compound & space group & theory & result \\
\hline
ScNiRh$_2$B & P4/mmm & DFT (r2SCAN) & energy above the convex hull 0.0 meV/atom; cohesive energy 5.90 eV atom⁻¹; density of states at the Fermi level 0.04 per eV per atom; bare electronic specific heat coefficient γ 0.50 mJ/(mol K²); mass density 8.21 g/cm³ \\
Cr2Rh3Ir3 & Pmmm & DFT (r2SCAN) & energy above the convex hull 2 meV/atom; cohesive energy 5.78 eV atom⁻¹; density of states at the Fermi level 0.86 per eV per atom; bare electronic specific heat coefficient γ 16.24 mJ/(mol K²); mass density 15.06 g/cm³; ΔH$_f$ (incl. SOC) -0.205 eV atom⁻¹ \\
Ba$_2$CuIrO$_6$ & I4/m & DFT (r2SCAN) & vibrational entropy at 50 K 22 J/(mol K); vibrational entropy at 100 K 75 J/(mol K); vibrational entropy at 200 K 174 J/(mol K); vibrational entropy at 298 K 251 J/(mol K); vibrational entropy at 600 K 409 J/(mol K); vibrational entropy at 1000 K 532 J/(mol K) \\
BaPt(AsO$_4$)$_2$ & C2/m & DFT (r2SCAN) & molar heat capacity at constant volume at 50 K 46 J/(mol K); molar heat capacity at constant volume at 100 K 101 J/(mol K); molar heat capacity at constant volume at 200 K 174 J/(mol K); molar heat capacity at constant volume at 298 K 217 J/(mol K); molar heat capacity at constant volume at 600 K 271 J/(mol K); molar heat capacity at constant volume at 1000 K 288 J/(mol K) \\
Y$_4$BiSb$_2$As & P2/m & r2SCAN+rVV10 & energy above the convex hull 33 meV/atom; cohesive energy 4.98 eV atom⁻¹; density of states at the Fermi level 0.11 per eV per atom; bare electronic specific heat coefficient γ 2.00 mJ/(mol K²); mass density 6.40 g/cm³; ΔH$_f$ (incl. SOC) -1.411 eV atom⁻¹ \\
Tm2Mo2O7 & I41/a & r2SCAN+U, quasi-harmonic to first order, at constant pressure, with the electrons' part, if any & heat capacity at constant pressure at 300 K (r2SCAN+U) 221 J/(mol K) \\
RbU$_2$Se$_5$ & Immm & r2SCAN+rVV10 & energy above the convex hull 7 meV/atom; cohesive energy 4.77 eV atom⁻¹; density of states at the Fermi level 0.27 per eV per atom; bare electronic specific heat coefficient γ 5.04 mJ/(mol K²); mass density 7.01 g/cm³; ΔH$_f$ (incl. SOC) -1.487 eV atom⁻¹ \\
LaRh4Zn8 & I4/mmm & DFT (r2SCAN) & energy above the convex hull 73 meV/atom; cohesive energy 3.33 eV atom⁻¹; density of states at the Fermi level 0.37 per eV per atom; bare electronic specific heat coefficient γ 11.4 mJ/(mol K²); mass density 8.75 g/cm³ \\